Q: What does r2SCAN meta-GGA give for Ba2ZnGa3 (P6/mmm)?
A: The unit cell volume (12 atoms) is 345.6 Å³ and the volume per atom is 28.80 Å³.

Q: What does r2SCAN meta-GGA give for In2 N1 P1 (P-4m2, tetragonal)?
A: The unit-cell volume (Z = 1) is 80.98 Å³.

Task: estimate the r2SCAN+rVV10 result for Au1 Cs8 Ga3 In8 (R-3c, rhombohedral).
Answer: unit cell volume (hexagonal axes) 4898 Å³ and number of formula units Z 6

Q: What does DFT (PBEsol) give for Lu2 N3 Y1 (Immm, orthorhombic)?
A: The unit cell volume is 160.9 Å³ and the number of formula units Z is 2.

Task: estimate the r2SCAN meta-GGA result for Ni1 Ru1 Zn1 Zr1 (F-43m, cubic).
Answer: unit cell volume 234.2 Å³, number of formula units Z 4 and volume per atom 14.64 Å³

Task: estimate the r2SCAN+U result for Cr1 La1 Mn1 O8 Sr3 (Amm2, orthorhombic).
Answer: conventional cell volume (28 atoms) 365.4 Å³

Q: What does SevenNet-0+D3(BJ) (machine-learned potential) give for O6 Pb1 Sr1 Ti2 (P4/mmm, tetragonal)?
A: The cell volume V is 121.4 Å³, the number of formula units Z is 1 and the volume per atom is 12.14 Å³.

Q: What does N12 give for F1 O3 S1 Sb1 (P2_1/m, monoclinic)?
A: The volume of the unit cell is 205.9 Å³ and the number of formula units Z is 2.

Task: estimate the PET-OMat-S+D3(BJ) (machine-learned potential) result for Na4Ag2BrCl5 (Cmmm).
Answer: conventional cell volume (24 atoms) 526.9 Å³

Q: What does r2SCAN meta-GGA give for Al3 Ir4 Ti1 (I4/mmm, tetragonal)?
A: The unit cell volume (16 atoms) is 221.7 Å³.

Q: What does HSE06 hybrid DFT give for Li2 Mg1 N2 Zn1 (R3m, rhombohedral)?
A: The volume of the unit cell (hexagonal axes) is 177.5 Å³, the number of formula units Z is 3 and the volume per atom is 9.860 Å³.

Task: estimate the PET-OMAD-S (machine-learned potential) result for Al2 As3 Ga1 (Imm2, orthorhombic).
Answer: unit-cell volume (Z = 2) 274.3 Å³

Task: estimate the DFT-LDA result for In2GeSnO7 (Cm).
Answer: unit cell volume 294.5 Å³ and number of formula units Z 2

Task: estimate the PET-OMat-S (machine-learned potential) result for RuCoAl (I4mm).
Answer: cell volume 76.86 Å³ and number of formula units Z 2

Task: estimate the vdW-DF-cx result for C2 Mo3 N3 Ta2 (P-6m2, hexagonal).
Answer: volume of the conventional unit cell (10 atoms) 104.7 Å³

Task: estimate the r2SCAN+U result for Al19CrO30 (P1).
Answer: volume of the conventional unit cell (50 atoms) 428.0 Å³